DFT results

[PBEsol+DMFT] MoIrGeSi (Cmmm): electronic heat capacity coefficient γ = 5.556 mJ/(mol K²)
[PBEsol+DMFT] orthorhombic Nb2AlTiO8 (No. 21): electronic heat capacity coefficient γ = 16.48 mJ/(mol K²)
[PBEsol+DMFT] (10-10)-oriented trigonal ZnMo2 surface (No. 164), 7.7 Å film: electronic heat capacity coefficient γ = 7.575 mJ/(mol K²)
[PBEsol+DMFT] monoclinic Ni4PdCoB2 (No. 6): electronic heat capacity coefficient γ = 24.760 mJ/(mol K²)
[PBEsol+DMFT] trigonal InCo2Ge2 (No. 164): electronic heat capacity coefficient γ = 5.480 mJ/(mol K²)
[PBEsol+DMFT] tetragonal SnAu2Pd2 (No. 139): electronic heat capacity coefficient γ = 4.135 mJ/(mol K²)
[PBEsol+DMFT] trigonal AgCo8Nb3 (No. 156), at 12 GPa: electronic heat capacity coefficient γ = 59.63 mJ/(mol K²)
[PBEsol+DMFT] tetragonal RuFeV2Ta4 (No. 123), 1 + 1 superlattice: electronic heat capacity coefficient γ = 15.496 mJ/(mol K²)
[PBEsol+DMFT] tetragonal VTa2C2Si (No. 107): electronic heat capacity coefficient γ = 5.772 mJ/(mol K²)
[PBEsol+DMFT] tetragonal AlCoGe (No. 129): electronic heat capacity coefficient γ = 5.118 mJ/(mol K²)
[PBEsol+DMFT] (110)-oriented tetragonal NbTi2Mg surface (No. 123), 4.7 Å film (remark: doubtful: the k-mesh, or the interpolation on it, may be too coarse): electronic heat capacity coefficient γ = 24.908 mJ/(mol K²)
[PBEsol+DMFT] hexagonal PdCo3 (No. 187): electronic heat capacity coefficient γ = 87.24 mJ/(mol K²)
[PBEsol+DMFT] tetragonal Co2TmB2C (No. 139): electronic heat capacity coefficient γ = 13.404 mJ/(mol K²)
[PBEsol+DMFT] tetragonal TiHf3Zr4Ge4 (No. 121): electronic heat capacity coefficient γ = 21.04 mJ/(mol K²)
[PBEsol+DMFT] CoAu5 (P4/mmm), -0.75% biaxial strain in the (001) plane: electronic heat capacity coefficient γ = 91.98 mJ/(mol K²)
[PBEsol+DMFT] trigonal Pt4NbSe8Te2 (No. 156): electronic heat capacity coefficient γ = 18.53 mJ/(mol K²)
[PBEsol+DMFT] orthorhombic WVCN (No. 31): electronic heat capacity coefficient γ = 1.224 mJ/(mol K²)
[PBEsol+DMFT] L10 VIr (P4/mmm): electronic heat capacity coefficient γ = 6.678 mJ/(mol K²)
[PBEsol+DMFT] orthorhombic NbHf3CN3 (No. 47): electronic heat capacity coefficient γ = 6.152 mJ/(mol K²)
[PBEsol+DMFT] (100)-oriented tetragonal NiIrBaAs2 surface (No. 119), 4.0 Å film: electronic heat capacity coefficient γ = 12.275 mJ/(mol K²)
[PBEsol+DMFT] tetragonal nickel germanide (NiGe) (No. 129): electronic heat capacity coefficient γ = 1.652 mJ/(mol K²)
[PBEsol+DMFT] trigonal VSeTe (No. 164): electronic heat capacity coefficient γ = 18.519 mJ/(mol K²)
[PBEsol+DMFT] HfV2WN2 (P4mm): electronic heat capacity coefficient γ = 10.212 mJ/(mol K²)
[PBEsol+DMFT] Ti2NiZn5 (I4/mmm): electronic heat capacity coefficient γ = 19.464 mJ/(mol K²)